Simulation summary

When rubidium hexafluoromanganate(IV) (Rb2MnF6) [P63mc] (in the ferromagnetic phase) is calculated with r²SCAN+rVV10, the calculated E_g is 3.62 eV.
When Ru-99 Moessbauer spectrometry of VMn4Ru [C2] is calculated with r2SCAN meta-GGA, the Ru IS vs. Ru metal is -0.24 mm/s, the quadrupolar coupling constant at the Ru nucleus is 0.26 mm/s, the electric field gradient V_zz at Ru is 3.32 ×10²¹ V/m² and the η_Q(Ru) is 0.11.